Calculated properties

[TASK] orthorhombic Al2GaPdRh2Hf3 (010) (Amm2, No. 38), 6.2 Å thin film: work function φ = 3.8 eV
[HSE06] tetragonal In4Ag (100) (I4/m, No. 87), 6.9 Å thin film: work function φ = 4.1 eV
[HSE06] Cu2AgRu, (11-20) surface slab, ~8 Å thick, outermost Ag replaced by Rh: work function φ = 4.5 eV
[r2SCAN+SOC] Au5Cu (P-62m), (10-10) surface, 12.7 Å film (remark: doubtful): work function φ = 5.0 eV